First-principles data

C4H6O6Zn (P21/c) by r2SCAN+rVV10 -> lattice vibrational entropy at 50 K 15 J/(mol K), lattice vibrational entropy at 100 K 54 J/(mol K), lattice vibrational entropy at 200 K 136 J/(mol K), lattice vibrational entropy at 298 K 204 J/(mol K), lattice vibrational entropy at 600 K 372 J/(mol K), lattice vibrational entropy at 1000 K 534 J/(mol K)
MgPt15Zn4 (P4/mmm) by r²SCAN -> distance to the convex hull 0.0 meV per atom, E_coh per atom 5.06 eV per atom, density of states at the Fermi level 0.91 per eV per atom, bare linear specific-heat coefficient γb 42.8 mJ/(mol K²), D_calc 17.96 g cm⁻³, formation energy per atom including spin-orbit coupling -0.391 eV per atom